First-principles data

compound	space group	theory	result
MgSn₇	No. 139	DFT-PBE	conventional cell volume 434.6 Å³; number of atoms in the cell 16
Ba₄Zn₃CdO₄Se₄	No. 6	MACE-MPA-0 (machine-learned potential)	cell volume 379.9 Å³; number of formula units Z 1